Calculated properties

InRh2Th2 [P4/mbm, No. 127]
functional: DFT-r2SCAN
calculated density: 11.41 g/cm3
decomposition energy (negative if stable): -14 meV atom⁻¹
crystal binding energy relative to isolated atoms: 5.96 eV atom⁻¹
density of states at the Fermi level: 0.56 per eV per atom

HfNbCr4 [F-43m]
functional: DFT-r2SCAN
calculated density: 9.36 g/cm3
decomposition energy (negative if stable): 102 meV atom⁻¹
crystal binding energy relative to isolated atoms: 4.35 eV atom⁻¹
density of states at the Fermi level: 0.54 per eV per atom

rock salt ScC
functional: r2SCAN+rVV10
calculated density: 3.72 g/cm3
decomposition energy (negative if stable): 341 meV atom⁻¹
crystal binding energy relative to isolated atoms: 6.24 eV atom⁻¹
density of states at the Fermi level: 0.67 per eV per atom
experiment: density 3.59 g/cm³

WMoB [Cmcm]
functional: DFT-r2SCAN
calculated density: 13.17 g/cm3
decomposition energy (negative if stable): 41 meV atom⁻¹
crystal binding energy relative to isolated atoms: 6.91 eV atom⁻¹
density of states at the Fermi level: 0.38 per eV per atom

Th3Gd4O12 [P-1, No. 2]
functional: DFT-r2SCAN
calculated density: 8.54 g/cm3
decomposition energy (negative if stable): 55 meV atom⁻¹
crystal binding energy relative to isolated atoms: 7.47 eV atom⁻¹

PdICl [P2_1/c, No. 14]
functional: rev-vdW-DF2
calculated density: 5.45 g/cm3
decomposition energy (negative if stable): -1 meV atom⁻¹

NpSrF5 [Cc, No. 9]
functional: DFT-r2SCAN
calculated density: 7.26 g/cm3
crystal binding energy relative to isolated atoms: 5.70 eV atom⁻¹

NbAu2 [P6/mmm]
functional: DFT-r2SCAN
calculated density: 15.66 g/cm3
crystal binding energy relative to isolated atoms: 4.59 eV atom⁻¹
density of states at the Fermi level: 0.27 per eV per atom

Fe2MgF6 [C2/m, No. 12]
functional: DFT-PBE
calculated density: 3.94 g/cm3
crystal binding energy relative to isolated atoms: 4.47 eV atom⁻¹

Sr2ScRuO6 [P21/c]
functional: DFT-r2SCAN
calculated density: 5.47 g/cm3
decomposition energy (negative if stable): -70 meV atom⁻¹
crystal binding energy relative to isolated atoms: 5.87 eV atom⁻¹

CeLi2F6 [P-31m, No. 162]
functional: r2SCAN+rVV10
calculated density: 4.22 g/cm3
decomposition energy (negative if stable): 7 meV atom⁻¹
crystal binding energy relative to isolated atoms: 5.09 eV atom⁻¹

IrTaNa2Sb2 [P-4m2, No. 115]
functional: r2SCAN+rVV10
calculated density: 8.19 g/cm3
decomposition energy (negative if stable): 260 meV atom⁻¹
crystal binding energy relative to isolated atoms: 4.24 eV atom⁻¹
density of states at the Fermi level: 0.48 per eV per atom

CoBaO3 [R-3m, No. 166]
functional: DFT-r2SCAN
calculated density: 6.52 g/cm3
decomposition energy (negative if stable): 65 meV atom⁻¹
crystal binding energy relative to isolated atoms: 5.04 eV atom⁻¹
density of states at the Fermi level: 0.42 per eV per atom
experiment: CoBaO3 (BaNiO3 type, P63/mmc): density 6.1 g/cm³

Fe2Rb3Br2Cl7 [C2/m, No. 12]
functional: r2SCAN+U+rVV10
calculated density: 3.49 g/cm3
decomposition energy (negative if stable): -7 meV atom⁻¹

Ge3Te2Cl2 [R-3m, No. 166]
functional: r2SCAN+rVV10
calculated density: 4.97 g/cm3
crystal binding energy relative to isolated atoms: 3.17 eV atom⁻¹

MnBe2K2S4 [C2/c, No. 15]
functional: DFT-r2SCAN
calculated density: 2.54 g/cm3
decomposition energy (negative if stable): 15 meV atom⁻¹
crystal binding energy relative to isolated atoms: 4.00 eV atom⁻¹